With r2SCAN+rVV10, we obtain for Y5LaTe6 (C2/m) a lightness in the CIE L*a*b* color space of 58, a color coordinate a* of 16, a b* (CIELAB color) of 32 and a CIELAB chroma C* of 36. Calculations on Sc6SiP2S3 (C2/m) with r2SCAN meta-GGA yield a mean Sc Bader volume of 10.8 Å³, a mean Si Bader volume of 28.1 Å³, a mean P Bader volume of 26.8 Å³ and a mean S Bader volume of 25.7 Å³. With HSE06 hybrid DFT, we obtain for gamma-Si3N4 (Fd-3m) (+3% biaxial strain in the (111) plane, other dimensions held) an average nearest-neighbor distance of 1.832 Å, a shortest Si nearest-neighbour distance of 1.778 Å and a distance from Si to its farthest first-shell neighbor of 1.911 Å. With r2SCAN meta-GGA, we obtain for AcLiOBr2 (P4/nmm) a mean Li Bader volume of 4.2 Å³, a mean Ac Bader volume of 22.8 Å³, a mean O Bader volume of 13.9 Å³ and a mean Br Bader volume of 38.4 Å³. Calculations on CoTbC (P4_2/mmc) with r2SCAN meta-GGA (remark: 4f moments left out) yield a logarithmic derivative of the magnetic moment with respect to volume of 1.27 and an incompressibility K of 135 GPa. With PET-OMat-S (machine-learned potential), we obtain for Cd4BeS2Se3 (Imm2) a softest optical mode frequency at q = 0 (negative if unstable) of 33.22 cm⁻¹. Calculations on AgHf (P2_1/m) with HSE12s yield a mean atomic volume of 20.2 Å³/atom. With r2SCAN meta-GGA, we obtain for CoSmSi3 (I4mm) a reflectance at a wavelength of 450 nm of 54 %, a reflectance at a wavelength of 550 nm of 55 %, a reflectance at a wavelength of 633 nm of 57 % and a reflectance at a wavelength of 650 nm of 58 %. With r2SCAN+rVV10, we obtain for HfFeRbTe3 (P-1) an absolute local spin moment on Fe including SOC of 2.94 μ_B and an absolute local spin moment on Hf including SOC of 0.15 μ_B. With the study of a defect (r2SCAN, against HSE06's band edges), we obtain for substitutional Ag on the Zn site (Ag_Zn) in Mo2ZnO7 (P2_1) a ΔEf of the defect at midgap under optimal growth conditions for its formation of 0.93 eV. Calculations on FeAs4 (C2/m) (absolute temperature 600 K) with r2SCAN meta-GGA yield a median heat-carrier MFP of 31 nm, a median velocity of the phonons responsible for heat conduction of 2.8 km s⁻¹ and a median phonon lifetime (heat-carrying modes) of 11 ps. Calculations on RuMgBiO6 (P-31c) with r2SCAN meta-GGA (remark: without LO-TO splitting) yield a highest optical phonon frequency at Γ of 665 cm⁻¹. With DFT (PBEsol), we obtain for GaInS2 (C2) a direction-averaged optical dielectric constant of 8.173 and a n_avg (long-wavelength limit, mean over directions) of 2.859. Calculations on Rb4O6 (P1) with r2SCAN meta-GGA yield a mean Rb Bader volume of 25.4 Å³ and a mean O Bader volume of 15.6 Å³. With r2SCAN+rVV10, we obtain for a tetragonal Ta4N5 (100)/fcc Cu (111) junction, lattice match 3 an interfacial work of separation of 2.32 J m⁻², a closest atomic contact across the interface of 1.93 Å and a contact potential difference Φ(Ta4N5) − Φ(Cu) of -1.57 eV. Calculations on C17H13BrN4O2S (P-1) with r2SCAN+rVV10 yield a ΔE_hull of 257 meV atom⁻¹, a cohesion energy of 5.11 eV/atom and a volumetric mass density of 1.80 g cm⁻³. With r2SCAN meta-GGA, we obtain for KYSSe (R3m) a softest optical mode frequency at q = 0 (negative if unstable) of 105.1 cm⁻¹, a mean κ_lat (T = 300 K) of 4.386 W/(m·K), a lattice thermal conductivity perpendicular to the c axis at 300 K of 5.502 W/(m·K), a lattice thermal conductivity κL along c at 300 K of 2.153 W/(m·K) and a mean phonon thermal conductivity κph at 300 K, excluding phonon-isotope scattering of 4.462 W/(m·K). With r2SCAN meta-GGA, we obtain for Hf2CN (P4/mmm) a C11 of 530 GPa, a C12 of 152 GPa, a C13 of 113 GPa, a C33 of 579 GPa, a C44 of 191 GPa and a C66 of 228 GPa. With HSE06 hybrid DFT, we obtain for TiMg2O4 (P4_122) a calculated bandgap of 5.29 eV. Calculations on LaZnSi2 (P21/m) (+1.5% uniaxial strain along [100]) with PBEsol+D3(BJ) yield a density of states within about 0.2 eV of the Fermi energy of 0.366 states/eV per atom. Calculations on a neutral Ge vacancy in SrPt4Ge12 (Im-3) (Ge-rich) with r2SCAN meta-GGA yield a formation energy E_f of 1.44 eV. Calculations on a Sr-site vacancy (V_Sr) in TaRhSr4O8 (Cmmm) (4j site at (0, 0.15, 0.5), most favorable growth conditions for the defect) with r2SCAN with HSE06 band edges (remark: further charges may be stable) yield a midgap formation energy of -0.08 eV. With r2SCAN meta-GGA, we obtain for LuCm(PO4)2 (I-4m2) a ΔE_hull of 24 meV atom⁻¹, a cohesion energy of 6.32 eV/atom, a volumetric mass density of 6.93 g cm⁻³, a total magnetic moment of 7 μB per formula unit and an energy of formation including the spin-orbit interaction of -3.176 eV/atom. With r2SCAN+rVV10, we obtain for a CrB-type TaB (010)/cubic TiN (100) junction an interfacial work of separation of 2.81 J m⁻², a closest atomic contact across the interface of 2.25 Å and a contact potential difference Φ(TaB) − Φ(TiN) of 1.68 eV.